DFT results

Nb$_2$O$_8$ScY [P2, #3]; DFT-PBEsol; cell volume (12 atoms): 140.7 Å³; volume per atom: 11.72 Å³
AuFeO$_6$Sr$_2$ [R$\bar{3}$, #148]; DFT-r2SCAN (remark: not the ground state; doubtful); cell volume (hexagonal axes, 30 atoms): 369.0 Å³
NbO$_{11}$PbTaV$_2$ [R3m, #160]; PET-MAD-S 1.6 (machine-learned potential); cell volume (hexagonal axes, Z = 3): 733.7 Å³
ordered LiBr$_{0.25}$Cl$_{0.75}$ [P$\bar{4}$3m, #215]; DFT-r2SCAN; cell volume (8 atoms): 172.5 Å³; volume per atom: 21.56 Å³
H$_2$KLaN$_2$ [I4/mcm, #140]; DFT-HSE06; cell volume: 392.9 Å³; number of atoms in the cell: 24
CdGeHgP$_4$Si [I$\bar{4}$, #82]; DFT-PBEsol; cell volume: 344.4 Å³; number of formula units Z: 2
Hg$_4$Se$_2$Te$_5$Zn$_3$ [R3m, #160]; PET-OMAD-S (machine-learned potential); cell volume (hexagonal axes, 42 atoms): 1263 Å³
NpFe2Si2 [I4/mmm]; DFT-PBEsol; cell volume: 141.7 Å³; number of formula units Z: 2